Calculated properties

AgSb (space group Amm2) by DFT (PBEsol) → conventional cell volume 274.5 Å³, number of formula units Z 6